ordered Ti<sub>0.5</sub>Zr<sub>0.5</sub>Se<sub>1.75</sub>Te<sub>0.25</sub> (Pm) by PBEsol+DMFT → electronic heat capacity coefficient γ 0.882 mJ/(mol K²)
Zn<sub>2</sub>IrHf<sub>3</sub> (P-3m1) by r2SCAN → energy above hull 86 meV/atom, cohesive energy 5.32 eV/atom, states at Fermi level 0.59 per eV per atom, unenhanced Sommerfeld coefficient 8.40 mJ/(mol K²), density 13.52 g/cm³, formation energy with spin-orbit coupling -0.472 eV/atom
amorphous Fe68B26Ta6 by r2SCAN (remark: a learned potential made the glass) → vibrational entropy at 300 K 2.87 k_B per atom, zero-point energy 52.4 meV/atom
YNiRhSn (F-43m) by r2SCAN → energy above hull 131 meV/atom, cohesive energy 4.96 eV/atom, states at Fermi level 0.51 per eV per atom, unenhanced Sommerfeld coefficient 4.84 mJ/(mol K²), density 8.76 g/cm³, formation energy with spin-orbit coupling -0.589 eV/atom
normal spinel lithium zinc chloride (Li2ZnCl4) by r2SCAN → vibrational entropy (50 K) 20.3 J/(mol K), vibrational entropy (100 K) 70.7 J/(mol K), vibrational entropy (200 K) 158.9 J/(mol K), vibrational entropy (298 K) 221.2 J/(mol K), vibrational entropy (600 K) 338.1 J/(mol K), vibrational entropy (1000 K) 426.3 J/(mol K)
Cu<sub>3</sub>SrBaO<sub>5</sub> (Amm2) by PBEsol+DMFT → electronic heat capacity coefficient γ 11.04 mJ/(mol K²)
SnAu<sub>2</sub>Ag<sub>3</sub> (Fddd) by r2SCAN → energy above hull 49 meV/atom, cohesive energy 3.15 eV/atom, states at Fermi level 0.26 per eV per atom, unenhanced Sommerfeld coefficient 3.72 mJ/(mol K²), density 12.66 g/cm³, formation energy with spin-orbit coupling -0.030 eV/atom
CrTeSe (P3m1) by r²SCAN+rVV10 → energy above hull 75 meV/atom, cohesive energy 3.50 eV/atom, states at Fermi level 0.43 per eV per atom, unenhanced Sommerfeld coefficient 3.00 mJ/(mol K²), density 6.14 g/cm³, formation energy with spin-orbit coupling -0.518 eV/atom
ZrVSe4 (P2/m), sheet, 1 layer by PBEsol+DMFT → electronic heat capacity coefficient γ 26.352 mJ/(mol K²)
spinel cobalt manganite (CoMn2O4) by r²SCAN+U, quasi-harmonic to first order, at constant pressure, with the electrons' part, if any → heat capacity at constant pressure at 300 K by r2SCAN+U 135.1 J/(mol K)
Ba2NiPtN (P4/mmm) by r2SCAN → energy above hull 70 meV/atom, cohesive energy 4.48 eV/atom, states at Fermi level 0.31 per eV per atom, unenhanced Sommerfeld coefficient 3.65 mJ/(mol K²), density 7.94 g/cm³, formation energy with spin-orbit coupling -0.607 eV/atom
PdCrP (P-62m) by r2SCAN → energy above hull 0.0 meV/atom, cohesive energy 4.16 eV/atom, states at Fermi level 0.19 per eV per atom, unenhanced Sommerfeld coefficient 1.35 mJ/(mol K²), density 7.39 g/cm³